DFT results

According to vdW-DF3-opt2, orthorhombic KAs4O6Cl (space group Fmm2) has a density of 2.96 g/cm³ and an energy above competing phases of 182 meV/atom.
According to r2SCAN+rVV10, monoclinic Ac2ThSnS3 (actinium thorium tin sulfide) (space group Cc) has a density of 7.83 g/cm³, an energy above competing phases of 160 meV/atom and a cohesive energy of 5.68 eV/atom.
At the r2SCAN+rVV10 level, tetragonal KNa2BF6 (space group I-4m2) shows a density of 2.60 g/cm³, an energy above competing phases of 112 meV/atom and a cohesive energy of 4.53 eV/atom.
At the DFT (r2SCAN) level, tetragonal Li3CrH5 (lithium chromium hydride) (space group P4/mbm) shows a density of 1.76 g/cm³, a cohesive energy of 2.47 eV/atom and a states at Fermi level of 0.10 per eV per atom.
According to r2SCAN+U, triclinic TiCl3 (titanium chloride) (space group P-1) has a density of 2.23 g/cm³ and an energy above competing phases of 147 meV/atom. Experiment gives TiCl3 (hexagonal) a density of 2.64 g/cm³ (298 K).
At the DFT (PBEsol) level, rhombohedral KLiCo2O4 (potassium lithium cobalt oxide) (space group R-3m) shows a density of 5.07 g/cm³.
At the DFT (r2SCAN) level, TiRhAs (space group Pnma) shows a density of 8.36 g/cm³, an energy above competing phases of 53 meV/atom, a cohesive energy of 5.29 eV/atom and a states at Fermi level of 0.14 per eV per atom.
According to DFT (r2SCAN), orthorhombic Ag5PS4Cl2 (space group Amm2) has a density of 4.94 g/cm³, an energy above competing phases of -10 meV/atom and a cohesive energy of 3.08 eV/atom.
At the r2SCAN+U level, monoclinic CdBiO2Cl (space group P21/m) shows a density of 6.79 g/cm³ and an energy above competing phases of -31 meV/atom.
According to r2SCAN+rVV10, orthorhombic Rb3TaO4 (rubidium tantalum oxide) (space group Pnma) has a density of 4.37 g/cm³ and a cohesive energy of 5.19 eV/atom.
According to r2SCAN+rVV10, rhombohedral TlIO3 (space group R3m) has a density of 7.08 g/cm³, an energy above competing phases of -3 meV/atom and a cohesive energy of 3.08 eV/atom. When it is measured, the density is 6.8 g/cm³ (trigonal).
According to DFT (r2SCAN), orthorhombic Mg2PdO4 (magnesium palladium oxide) (space group Imma) has a density of 4.77 g/cm³, an energy above competing phases of 17 meV/atom and a cohesive energy of 4.63 eV/atom.
At the DFT (r2SCAN) level, CuReO4 (space group I-4) shows a density of 3.83 g/cm³, an energy above competing phases of 37 meV/atom and a cohesive energy of 5.20 eV/atom. In experiments on CuReO4 (phase not stated), the density is 5.7 g/cm³.
According to DFT (r2SCAN), tetragonal LaNiGe3 (lanthanum nickel germanide) (space group I4mm) has a density of 7.34 g/cm³, an energy above competing phases of 12 meV/atom, a cohesive energy of 4.68 eV/atom and a states at Fermi level of 0.22 per eV per atom.
At the DFT (r2SCAN) level, orthorhombic WReCo2Si2 (tungsten rhenium cobalt silicide) (space group Cmc21) shows a density of 12.80 g/cm³, an energy above competing phases of -5 meV/atom, a cohesive energy of 6.06 eV/atom and a states at Fermi level of 0.29 per eV per atom.
According to r2SCAN+rVV10, orthorhombic KSiHS (space group Pnma) has a density of 1.92 g/cm³, an energy above competing phases of 69 meV/atom and a cohesive energy of 3.51 eV/atom.
According to DFT (r2SCAN), NaTiSi2O6 (space group C2/c) has a density of 3.38 g/cm³, an energy above competing phases of -15 meV/atom and a cohesive energy of 6.17 eV/atom.
At the DFT (r2SCAN) level, monoclinic La5YF18 (lanthanum yttrium fluoride) (space group Cm) shows a density of 5.84 g/cm³ and a cohesive energy of 6.14 eV/atom.
According to r2SCAN+rVV10, PbFCl-type CaBrF (space group P4/nmm) has a density of 3.89 g/cm³ and a cohesive energy of 4.86 eV/atom.
According to DFT (r2SCAN), hexagonal LuNi4B (lutetium nickel boride) (space group P6/mmm) has a density of 9.85 g/cm³, an energy above competing phases of -21 meV/atom, a cohesive energy of 5.34 eV/atom and a states at Fermi level of 0.38 per eV per atom.
At the r2SCAN+rVV10 level, monoclinic Cs2BiCl5 (cesium bismuth chloride) (space group C2/m) shows a density of 4.03 g/cm³ and a cohesive energy of 3.20 eV/atom.
According to DFT (r2SCAN), tetragonal SrCu2O2 (strontium copper oxide) (space group I-42d) has a density of 4.75 g/cm³ and a cohesive energy of 4.52 eV/atom. When SrCu2O2 (I41/amd) is measured, the density is 5.51 g/cm³ (single crystal, direct density measurement).
According to DFT (r2SCAN), tetragonal Zr5Sn2Si (zirconium tin silicide) (space group I4/mcm) has a density of 7.06 g/cm³, an energy above competing phases of -6 meV/atom, a cohesive energy of 5.68 eV/atom and a states at Fermi level of 0.63 per eV per atom.
At the r2SCAN+rVV10 level, monoclinic Na3Pb2Cl7 (sodium lead chloride) (space group Cm) shows a density of 4.11 g/cm³ and a cohesive energy of 3.36 eV/atom.